Simulation summary

Compound	Symmetry	System	Functional	Conduction band minimum below the vacuum level [eV]
tetragonal CsAgCl₂	-	(100) facet, film 9.9 angstroms in thickness	r²SCAN	2.61
La₂S₃	Pnma	(201) facet, a half-occupied layer of S termination above S (out of LaS), a half-occupied layer of La, La (out of LaS), a half-occupied layer of S and S, from the bulk band edges	r2SCAN+rVV10	3.99
Ge(TeO₃)₂	P2₁/c	(011) facet, O termination above Te and O, from the bulk band edges	r²SCAN	2.53
Sr₃Ga₂As₄	C2/c	(001) facet, a half-occupied layer of Sr termination above GaAs, from the bulk band edges	r2SCAN+rVV10	2.48